Simulation summary

At the DFT-r2SCAN level, a (11-20)-oriented surface of V<sub>3</sub>AsTe<sub>3</sub> (P6<sub>3</sub>/m, no. 176) (outermost layer half a layer of As, subsurface V) shows an E<sub>surf</sub> of 0.71 J/m^2.

At the DFT-r2SCAN level, Sr<sub>3</sub>Pd<sub>2</sub>Ag<sub>9</sub> (Immm, no. 71) shows an energy width ΔE of the hyperbolic window of 0.00 eV and a mean imaginary dielectric constant ε₂ due to interband transitions at wavelengths of 800 to 2500 nm of 29.

According to DFT-HSE06, a nitrogen-for-oxygen substitution (N<sub>O</sub>) in amorphous O<sub>60</sub>Ga<sub>40</sub> (⟨…⟩ over sites) (remark: this method failed its lab check; a learned potential made the glass) has an E(0/+1) - E<sub>VBM</sub> of 1.84 eV, an E<sub>CBM</sub> - E(0/+1) of 1.90 eV, an E(-1/0) - E<sub>VBM</sub> of 1.91 eV, an E<sub>CBM</sub> - E(-1/0) of 1.84 eV, an E(-1/+1) - E<sub>VBM</sub> of 1.88 eV and an E<sub>CBM</sub> - E(-1/+1) of 1.87 eV.

According to DFT-r2SCAN, a neutral copper vacancy (V<sub>Cu</sub>) in chalcopyrite CuGaS<sub>2</sub> (Cu-rich conditions) has a defect formation enthalpy ΔH<sub>f</sub> of 0.60 eV.

At the r²SCAN+rVV10 level, Fm-3m InTe(100) on Pa-3 MgTe2(100) (remark: this method failed a lab check: work of separation) shows a work of separation per unit area of 0.35 J/m^2.

At the r²SCAN+rVV10 level, Fr<sub>3</sub>Cu<sub>2</sub>Cl<sub>6</sub> (I4/mmm, no. 139) shows a total magnetic moment per atom of 0.00 μB per atom.

At the DFT-r2SCAN level, AgAu<sub>5</sub>Ge (P4/mmm, no. 123) shows a lightness in the CIE L*a*b* color space of 87, an a* of 2, a CIE b* of 11 and a C* (CIELAB color) of 11.

At the DFT-r2SCAN level, Ag<sub>5</sub>ScF<sub>8</sub> (C2, no. 5) shows a strongest IR peak position of 434 cm^-1, a highest infrared intensity among the vibrational modes of 662 km/mol, a total intensity of the IR-active modes of 3508 km/mol and a highest polar LO phonon frequency of 508 cm^-1.

At the r²SCAN+SOC level, Cu<sub>2</sub>O (Fd-3m, no. 227) (remark: The undoped crystal's own electrons and holes change the coefficient by 10 μV/K or more up to 10¹⁸ per cm³ at 900 K, and the second set's often at heavier doping and lower temperature too. Those values hang on the gap, and on giving electrons and holes the same relaxation time. r2SCAN usually makes a gap too narrow. HSE06 gives these bands a gap of 2.55 eV) shows an intrinsic S at 600 K of -272 μV K⁻¹ and an intrinsic S at 900 K of -198 μV K⁻¹.

According to r²SCAN with HSE06 band edges, a nitrogen-for-oxygen substitution (N<sub>O</sub>) in CuMgVO<sub>4</sub> (Cmcm, no. 63) (8f site, fractional coordinates 0, 0.24, 0.53) (remark: further charges may be stable) has a number of unpaired electrons per defect of charge 0 of 1 and a number of unpaired electrons per defect of charge -1 of 0.00.

According to r²SCAN+rVV10, Ba<sub>4</sub>AsP<sub>2</sub> (I-42d, no. 122) has a bulk modulus of 36 GPa.

According to DFT-r2SCAN, La<sub>2</sub>Pd<sub>6</sub>Ga (R-3m, no. 166) has a number of electrons in occupied 4s states per Ga atom of 1.1, a centre of gravity of the occupied Ga 4s states with respect to the Fermi energy of -7.34 eV, a number of electrons in occupied 4p states per Ga atom of 2.2 and a centre of gravity of the occupied Ga 4p states with respect to the Fermi energy of -3.08 eV.

According to DFT-r2SCAN, BaSrMgWO<sub>6</sub> (F-43m, no. 216) has a Fröhlich polaron constant α of conduction electrons of 3.58, an E<sub>b</sub> (electron polaron) of 237 meV, an electron polaron mass of 3.3 mₑ, a valence-band Fröhlich constant of 4.42, a hole polaron binding energy of 296 meV and a polaron-renormalised hole mass of 6.7 mₑ.

At the r²SCAN+rVV10 level, TiTaBi<sub>2</sub> (C2/m, no. 12) shows a total magnetic moment per atom of 0.00 μB per atom.

At the mBEEF level, MnRuSn<sub>4</sub> (I422, no. 97) shows a calculated band-gap energy of 0.00 eV.

At the DFT-HSE06 level, a random alloy of Pb0.5Sn0.5O (P4/nmm) shows a calculated band-gap energy of 0.95 eV.

At the DFT-r2SCAN level, BaSn<sub>2</sub>O<sub>3</sub> (Cmcm, no. 63) shows a number of electrons in occupied 2p states per O atom of 5.1 and a band center ε_2p − E<sub>VBM</sub> of occupied O states of -3.43 eV.

According to DFT-r2SCAN, NiSeS (P2<sub>1</sub>3, no. 198) has a Ni phonon band center of 164 cm^-1, a Se phonon band center of 171 cm^-1 and a S phonon band center of 270 cm^-1.

According to r²SCAN+rVV10, cuprite Cu<sub>2</sub>O(110) on top of half-Heusler LiAlGe(110) has a work of separation per unit area of 1.86 J/m^2, a shortest nearest-neighbor distance across the interface of 1.82 Å and a dipole-induced potential shift at the interface of 0.09 eV.

According to DFT-HSE06, Ca<sub>2</sub>Cr<sub>2</sub>O<sub>7</sub> (P-1, no. 2) has a calculated smallest direct gap of 1.93 eV.

At the r²SCAN+rVV10 level, Na<sub>3</sub>BaYb<sub>2</sub>BiSb<sub>2</sub> (Amm2, no. 38) shows a Re ε<sub>r</sub> at 633 nm wavelength of 14 and an optical dielectric constant (imaginary part, 633 nm) of 4.6.

According to HSE06+SOC, ScAsS<sub>3</sub> (Pnma, no. 62) has an intrinsic Seebeck coefficient along the a axis at 900 K of 917 μV K⁻¹, a thermopower S (undoped, b direction, 900 K) of -705 μV K⁻¹ and a thermopower S (undoped, c direction, 900 K) of 732 μV K⁻¹.

At the DFT-r2SCAN level, MgZr3Fe8 (R3m) shows a total magnetic moment per atom of 1.20 μB per atom.

At the DFT-r2SCAN level, Ca<sub>2</sub>(SO<sub>3</sub>)(SO<sub>4</sub>) (P-1, no. 2) shows an effective hole mass 17° away from the [110] direction of 2.9 mₑ, an effective hole mass 15° away from the [1−11] direction of 11 mₑ and an effective hole mass 16° away from the [011] direction of 18 mₑ.

At the r²SCAN+rVV10 with HSE06 band edges level, the cubic SnTe(110)/tetragonal Pr<sub>2</sub>O<sub>2</sub>Te(103) heterojunction (remark: 4f levels left out) shows a barrier height for holes going from SnTe to Pr<sub>2</sub>O<sub>2</sub>Te of 0.921 eV and a barrier height for electrons going from Pr<sub>2</sub>O<sub>2</sub>Te to SnTe of -1.07 eV.

According to DFT-PBEsol, a (11-20)-oriented surface of BaAgBi (P-6m2, no. 187) (9.7 Å thick) has a work function of 3.18 eV.

According to DFT-r2SCAN, SrIrB (Cmce, no. 64) has a density of 8.16 g cm⁻³.

According to DFT-PBEsol, ZrPd (P4/nmm, no. 129) (remark: doubtful: differences from other cells or methods may come from unequal k-meshes, smearings or other settings) has a second-order elastic constant C<sub>44</sub> of 65.51 GPa.

According to rVV10, 2H-TaSe<sub>2</sub> (P6<sub>3</sub>/mmc, no. 194) (+2.25% [1-100]/[0001] shear strain) (remark: without LO-TO splitting) has a highest optical phonon frequency at Γ of 250 cm^-1.

According to DFT-r2SCAN, CeNp<sub>5</sub>P<sub>6</sub> (C2/m, no. 12) has a total magnetic moment per atom of 1.55 μB per atom.

At the vdW-DF2 level, Cd<sub>4</sub>Zn<sub>3</sub>S<sub>6</sub>Se (R3m, no. 160) shows a calculated minimum vertical band gap of 0.213 eV.

At the WC level, MgHg<sub>4</sub>S<sub>4</sub>Te (I-4m2, no. 119) (remark: doubtful: it includes the strain energy of another functional's geometry) shows a heat of formation of -0.38 eV atom⁻¹.